monoclinic arsenic triselenide (As2Se3) in C2/m, #12 by r2SCAN+rVV10 => total magnetization per formula unit 0.00 μB
monoclinic VZnBr4 in C2/m, #12 by r2SCAN+rVV10 (remark: not the ground state) => total magnetization per formula unit 3.0 μB
Ba4Ru3OsO12 in R-3m by r²SCAN => total magnetization per formula unit 0.00 μB
hexagonal YbAl26B54 in P6/mmm, #191 by PBEsol => total magnetization per formula unit 0.00 μB